First-principles data

With DFT (r2SCAN), we obtain for monoclinic Ag2Cs2F11 (space group Cm, No. 8) a cell volume V of 588.9 Å³ and a number of formula units Z of 2.
Calculations on tetragonal ClCr2P (space group P-4m2, No. 115) with SevenNet-0 (machine-learned potential) yield a unit-cell volume (4 atoms) of 82.03 Å³.
Calculations on NaCl-type CsF with DFT-PBEsol yield a unit cell volume (8 atoms) of 211.4 Å³.
Calculations on NaAsCO (space group R3m) with DFT (LDA) yield a unit cell volume (hexagonal axes, Z = 3) of 308.0 Å³ and a volume per atom of 25.67 Å³.
Calculations on orthorhombic ordered Hg0.75Zn0.25S (space group Amm2, No. 38) with DFT (LDA) yield a unit cell volume of 370.1 Å³ and a number of atoms in the cell of 16.
With PET-OMat-S (machine-learned potential), we obtain for Ta2V4N3 (space group C2/m) a unit cell volume (Z = 2) of 209.0 Å³.
Calculations on trigonal CaMg5P6Zn3 (space group P31m, No. 157) with DFT (r2SCAN) yield a unit cell volume (15 atoms) of 283.9 Å³ and a volume per atom of 18.93 Å³.
With DFT (LDA), we obtain for tetragonal Ag2Au3Pt (space group P4mm, No. 99) a volume of the conventional unit cell of 96.57 Å³ and a number of atoms in the cell of 6.
Calculations on monoclinic B5Gd2 (space group P21/c, No. 14) with DFT (r2SCAN) yield a cell volume V of 358.1 Å³, a number of atoms in the cell of 28 and a volume per atom of 12.79 Å³.
With DFT-PBEsol, we obtain for TaMn2B (space group Cmcm) a conventional cell volume of 171.7 Å³ and a number of formula units Z of 4.
With TPSS, we obtain for GaBNP (space group P3m1) a cell volume V (4 atoms) of 47.68 Å³ and a volume per atom of 11.92 Å³.
Calculations on monoclinic Cd5PbS6 (space group Cm, No. 8) with DFT-PBE yield a conventional cell volume of 662.6 Å³ and a number of atoms in the cell of 24.
With MACE-MPA-0 (machine-learned potential), we obtain for tetragonal Ag2La4O (space group I4/mmm, No. 139) a cell volume (14 atoms) of 386.9 Å³.
Calculations on BaBiCuS3 (space group Cmcm) with DFT (r2SCAN) yield a unit cell volume (24 atoms) of 578.9 Å³.
Calculations on tetragonal CoGe3La (space group I4mm, No. 107) with DFT (r2SCAN) yield a cell volume V of 185.7 Å³, a number of formula units Z of 2 and a volume per atom of 18.57 Å³.
Calculations on orthorhombic GeNiSiTi (space group Pmn21, No. 31) with DFT (r2SCAN) yield a cell volume of 108.9 Å³ and a number of formula units Z of 2.
With SevenNet-l3i5 (machine-learned potential), we obtain for tetragonal GeS4Sc5 (space group I4/m, No. 87) a unit cell volume of 373.2 Å³, a number of atoms in the cell of 20 and a volume per atom of 18.66 Å³.
Calculations on cubic Au4MgY (space group F-43m, No. 216) with hybrid DFT (HSE06) yield a unit cell volume of 482.1 Å³, a number of formula units Z of 4 and a volume per atom of 20.09 Å³.
Calculations on half-Heusler PtSbSc (space group F-43m, No. 216) with MACE-MPA-0 (machine-learned potential) yield a unit cell volume (Z = 4) of 259.2 Å³.
With DFT-PBEsol, we obtain for B2 TiRh (space group Pm-3m) a volume of the unit cell (2 atoms) of 28.92 Å³.
With DFT (r2SCAN), we obtain for orthorhombic SiSr2 a cell volume of 400.2 Å³ and a number of atoms in the cell of 12.
With r2SCAN+U+rVV10, we obtain for trigonal CrI6Sc (space group P-31m, No. 162) a unit cell volume (Z = 1) of 298.7 Å³.
With DFT-PBEsol, we obtain for tetragonal CuF2KPb2S2 (space group P-4m2, No. 115) a volume of the unit cell (8 atoms) of 155.9 Å³ and a volume per atom of 19.48 Å³.
Calculations on Cd2HfZrN4 (space group P2/m) with HISS+SOC yield a cell volume (8 atoms) of 100.5 Å³ and a volume per atom of 12.56 Å³.
With DFT (r2SCAN), we obtain for SnN2 (space group Pa-3) a cell volume V (12 atoms) of 132.0 Å³.
With vdW-DF-cx, we obtain for AgCu2GaO4 (space group I-42m) (remark: doubtful: it relaxed to a cell whose proportions differ from the given one's by over 8%) a cell volume (Z = 2) of 181.6 Å³.
With DFT (r2SCAN), we obtain for YCoSi2 (space group Cmcm) a volume of the conventional unit cell (16 atoms) of 257.6 Å³.
Calculations on trigonal C2GeSi3 (space group P3m1, No. 156) with DFT (LDA) yield a unit cell volume of 160.4 Å³, a number of formula units Z of 2 and a volume per atom of 13.37 Å³.
Calculations on monoclinic Ba2CaSSe3Sn (space group Pm, No. 6) with DFT-PBEsol yield a cell volume (8 atoms) of 237.4 Å³.
Calculations on tetragonal AsDy2O2 (space group I4/mmm, No. 139) with SevenNet-l3i5 (machine-learned potential) yield a volume of the conventional unit cell (10 atoms) of 183.8 Å³ and a volume per atom of 18.38 Å³.
With PET-MAD-S 1.6+D3(BJ) (machine-learned potential), we obtain for CaI2 (space group R-3m) a volume of the conventional unit cell (hexagonal axes, Z = 3) of 360.8 Å³.
With optB88-vdW, we obtain for Na2HOCl (space group P4mm) a unit-cell volume of 77.99 Å³, a number of formula units Z of 1 and a volume per atom of 15.60 Å³.